DFT results

Ti₃W(PO₄)₆ (space group R3), Al incorporated on the Ti sublattice, crystallographic site 3a located at 0, 0, 0 | r2SCAN with HSE06 band edges (remark: further charges may be stable) | emission FWHM at room temperature for electron capture in charge state 0: 0.79 eV